{"formula": "C4H8Br2CdO4Pb2", "sg": "P-1", "xc": "r²SCAN+rVV10", "bulk modulus [GPa]": 20}
{"formula": "CuInI4", "sg": "No. 82", "xc": "r²SCAN+rVV10", "field gradient Vzz (Cu) [×10²¹ V/m²]": -0.56, "field gradient's asymmetry (Cu)": 0.00, "quadrupole coupling size (Cu) [MHz]": 2.95, "highest NQR line (Cu) [MHz]": 1.48, "field gradient Vzz (In) [×10²¹ V/m²]": 0.197, "field gradient's asymmetry (In)": 0.00}
{"formula": "CuTaO3", "sg": "No. 167", "xc": "DFT (PBEsol)", "volume [Å³/atom]": 10.9}
{"formula": "Bi2OF4", "sg": "No. 15", "xc": "r²SCAN+rVV10", "energy above hull [meV/atom]": 0.0, "cohesive energy [eV/atom]": 4.04, "density [g/cm³]": 8.85, "formation energy with spin-orbit coupling [eV/atom]": -2.246}